First-principles data

Sr4Pd5Zn3 (space group P-6m2); r²SCAN; unit cell volume (Z = 1) 286.3 Å³
PbVO2S (space group P4/mmm); MACE-MPA-0 (machine-learned potential); unit cell volume (5 atoms) 80.22 Å³